DFT results

Mg2GeSeBrCl3 in P-3m1; r2SCAN meta-GGA; density: 3.10 g/cm³; energy above the convex hull of competing phases: 27 meV/atom; atomisation energy per atom: 3.45 eV atom⁻¹
dysprosium copper oxide Dy3CuO in Cmcm, #63; r2SCAN meta-GGA; density: 9.45 g/cm³; energy above the convex hull of competing phases: 29 meV/atom; DOS at the Fermi level: 0.68 per eV per atom
InGa3NAs3 in P3m1, #156; r2SCAN meta-GGA; density: 5.517 g/cm³; mean NN distance: 2.333 angstrom; cell length a: 3.888 angstrom; unit cell dimension c: 12.94 angstrom; average nearest-neighbor distance at the 4-coordinate N site: 2.260 angstrom
Ti4CuC2S in P-6m2; r2SCAN meta-GGA; density: 5.08 g/cm³
amorphous W78Co13Mo9 (at.%); r2SCAN meta-GGA (remark: a learned potential made the glass); density: 16.962 g/cm³; mean coordination number: 12.733; avg. bond length: 2.837 angstrom; energy of formation: 0.392 eV atom⁻¹
Be3MgS2Se2 in R3m, #160; r2SCAN meta-GGA; density: 3.194 g/cm³; mean NN distance: 2.184 angstrom; cell length a: 3.661 angstrom; unit cell dimension c: 36.75 angstrom; average nearest-neighbor distance at the 4-coordinate Mg site: 2.469 angstrom
gold selenide Au2Se3 in C2/c, #15; r2SCAN+rVV10 (remark: elastically unstable); density: 8.53 g/cm³ [measured: Au2Se3 (amorphous): density = 4.65 g/cm³]
Cs2CuVTe4 in Pca21; r2SCAN meta-GGA; density: 4.64 g/cm³; energy above the convex hull of competing phases: 16 meV/atom; atomisation energy per atom: 3.14 eV atom⁻¹
cadmium fluoride CdF2 in P42/mnm, #136; r2SCAN meta-GGA; density: 5.46 g/cm³; energy above the convex hull of competing phases: 47 meV/atom; atomisation energy per atom: 3.39 eV atom⁻¹ [measured: CdF2 (Fm-3m): density = 6.39 g/cm³, cohesive energy = 229.8 kcal/mol]
cobalt iron osmium oxide Co2FeOsO6 in R3, #146; r2SCAN+U; density: 7.35 g/cm³; energy above the convex hull of competing phases: 17 meV/atom
Sr4CaCdPNBi2 in P4mm, #99; GGA-PBEsol; density: 5.438 g/cm³; mean NN distance: 2.735 angstrom; cell length a: 5.554 angstrom; unit cell dimension c: 9.563 angstrom; N–neighbour distance averaged over the 6 closest atoms: 2.578 angstrom; P–neighbour distance averaged over the 6 closest atoms: 2.720 angstrom
cobalt gold telluride CoAu2Te5 in P21/m, #11; r2SCAN+rVV10; density: 9.07 g/cm³; energy above the convex hull of competing phases: 37 meV/atom; atomisation energy per atom: 3.22 eV atom⁻¹; DOS at the Fermi level: 0.36 per eV per atom
lithium osmium oxide LiOsO3 in R-3, #148; r2SCAN meta-GGA; density: 7.53 g/cm³; energy above the convex hull of competing phases: 67 meV/atom; atomisation energy per atom: 5.09 eV atom⁻¹
Sc3ZrO in R3m; r2SCAN meta-GGA; density: 4.24 g/cm³; energy above the convex hull of competing phases: 71 meV/atom; atomisation energy per atom: 5.34 eV atom⁻¹; DOS at the Fermi level: 0.79 per eV per atom
praseodymium cadmium antimonide Pr2Cd3Sb4 in Pm, #6, without spin polarization; r2SCAN+rVV10; density: 6.58 g/cm³; DOS at the Fermi level: 0.014 per eV per atom
VPtSSe3 in P3m1; r2SCAN+D3(BJ); density: 7.085 g/cm³; mean NN distance: 2.468 angstrom; cell length a: 3.589 angstrom; unit cell dimension c: 10.82 angstrom; average nearest-neighbor distance at the 6-coordinate V site: 2.478 angstrom
NaCr2OF5 in Pmc21, #26; r2SCAN+U; density: 3.73 g/cm³; energy above the convex hull of competing phases: 101 meV/atom
thorium carbide Th4C3 in Pm-3m, #221; GGA-PBEsol; density: 11.09 g/cm³; energy above the convex hull of competing phases: 75 meV/atom; DOS at the Fermi level: 0.72 per eV per atom
NaLiTe in P4/nmm; r2SCAN meta-GGA; density: 3.49 g/cm³; energy above the convex hull of competing phases: -13 meV/atom; atomisation energy per atom: 2.82 eV atom⁻¹
intermetallic CaIr3 in P63/mmc, #194; r2SCAN meta-GGA; density: 14.61 g/cm³; energy above the convex hull of competing phases: 89 meV/atom; atomisation energy per atom: 6.18 eV atom⁻¹; DOS at the Fermi level: 1.06 per eV per atom
intermetallic Co7Pt3 in C2/m, #12; r2SCAN meta-GGA; density: 13.32 g/cm³; energy above the convex hull of competing phases: 41 meV/atom; atomisation energy per atom: 5.09 eV atom⁻¹; DOS at the Fermi level: 0.70 per eV per atom
AlTeF7 in C2/m; r2SCAN+rVV10; density: 3.43 g/cm³; energy above the convex hull of competing phases: 50 meV/atom; atomisation energy per atom: 4.32 eV atom⁻¹
Ba4InSb3O12 in I41/amd, #141; r2SCAN+rVV10; density: 6.92 g/cm³; energy above the convex hull of competing phases: 13 meV/atom; atomisation energy per atom: 5.07 eV atom⁻¹
CdZnSn2Sb4 in I-4; vdW-DF-cx; density: 5.70 g/cm³; DOS at the Fermi level: 0.01 per eV per atom